DFT results

formula  symmetry  theory  ωln [meV]  clean-limit London penetration depth [nm]  clean-limit coherence length [nm]  λ⟨ω²⟩ [meV²]
orthorhombic ThNbC2 (thorium niobium carbide)  Pnma, No. 62  PBEsol  31.9  82  778  688